Computed values

With HSE, we obtain for the point defect V_O× (next to 1 U) in a sheet of UB₂O₆ (relative to the pure elements, supercell of 27 atoms) (remark: doubtful: it includes the strain energy of another functional's geometry) an energy of formation of 4.12 eV.
With HSE, we obtain for the point defect V_Ta× (9-fold site) in T2-Ta₅B₂Si [I4/mcm, #140] (relative to the pure elements, supercell of 32 atoms) (remark: doubtful: it includes the strain energy of another functional's geometry) an energy of formation of 5.18 eV.
Calculations on the point defect V_Ta× (site 2 of 2) in Hf₃Ta₄C₇ [C2/m, #12] (relative to the pure elements, supercell of 42 atoms) with TM (remark: doubtful: it includes the strain energy of another functional's geometry) yield an energy of formation of 4.92 eV.
With PET-OMat-S (machine-learned potential), we obtain for the point defect V_Br× (next to 8 Br, 2 La, 1 Na and 1 Sr) in NaSrLaBr₆ [P3, #143] (relative to the pure elements, supercell of 27 atoms) an energy of formation of 2.80 eV.
With LDA, we obtain for the point defect Hgᵢ× in Tl₂HgSe₂ [P2₁/c, #14] (relative to the pure elements, supercell of 30 atoms) (remark: doubtful: it includes the strain energy of another functional's geometry) an energy of formation of 0.38 eV.
With r²SCAN, we obtain for the point defect V_Ga× in Hf₂GaC [P6₃/mmc, #194] (gallium chemical potential at its upper limit) an energy of formation of 2.89 eV.
With r²SCAN, we obtain for the point defect V_Hf× in Hf₃ZrO₈ [P-1, #2] (2i site at (0.22, 0.21, 0.48), Hf-rich conditions) an energy of formation of 15.37 eV.
Calculations on the point defect Hᵢ× in MnCr₂GeS₆ [R3, #146] (relative to the pure elements, supercell of 30 atoms) with HSE (remark: doubtful: it includes the strain energy of another functional's geometry) yield an energy of formation of 0.60 eV.